When monoclinic Ti2Pt2SnGe in Pm is calculated with r2SCAN, the nearest neighbours (Ti–Pt) is 2.54 Å, the nearest neighbours (Pt–Ge) is 2.57 Å and the nearest neighbours (Pt–Sn) is 2.64 Å.
We ran r²SCAN+rVV10 on triclinic Cu2PuCl8 in P-1 and found that its nearest neighbours (Cu–Cl) is 2.25 Å and its nearest neighbours (Pu–Cl) is 2.55 Å.
We ran r2SCAN on hexagonal Nb6FeSn2 in P-62m and found that its nearest neighbours (Nb–Fe) is 2.49 Å and its nearest neighbours (Nb–Sn) is 2.86 Å.
We ran r2SCAN on PbAl2(SeO3)4 in P1 and found that its nearest neighbours (Se–O) is 1.68 Å, its nearest neighbours (Al–O) is 1.87 Å and its nearest neighbours (Pb–O) is 2.53 Å.
When rhombohedral TiHSeCl in R3m is calculated with r²SCAN+rVV10, the nearest neighbours (Ti–H) is 1.92 Å, the nearest neighbours (H–Se) is 2.55 Å and the nearest neighbours (Ti–Cl) is 2.55 Å.
We ran r2SCAN on Pd6Sn2P in P-62m and found that its nearest neighbours (Pd–P) is 2.42 Å and its nearest neighbours (Pd–Sn) is 2.69 Å.
When orthorhombic TiMn2B4 in Immm is calculated with r2SCAN, the nearest neighbours (B–B) is 1.77 Å, the nearest neighbours (Mn–B) is 2.18 Å and the nearest neighbours (Ti–B) is 2.33 Å.
We ran r²SCAN+rVV10 on tetragonal BaGeAs2 in I-42d and found that its nearest neighbours (Ge–As) is 2.43 Å and its nearest neighbours (Ba–As) is 3.31 Å.
We ran r²SCAN+rVV10 on wurtzite HgTe and found that its nearest neighbours (Hg–Te) is 2.83 Å.
We ran r2SCAN on AlB2-type YB2 and found that its nearest neighbours (B–B) is 1.90 Å and its nearest neighbours (Y–B) is 2.71 Å.
We ran r2SCAN on hexagonal BaFe2Al9 in P6/mmm and found that its nearest neighbours (Fe–Al) is 2.30 Å and its nearest neighbours (Ba–Al) is 3.59 Å.
When triclinic C16H17N3O3 in P-1 is calculated with r²SCAN+rVV10, the nearest neighbours (C–H) is 1.08 Å, the nearest neighbours (C–O) is 1.22 Å, the nearest neighbours (O–N) is 1.24 Å, the nearest neighbours (N–N) is 1.28 Å, the nearest neighbours (C–N) is 1.38 Å and the nearest neighbours (C–C) is 1.39 Å.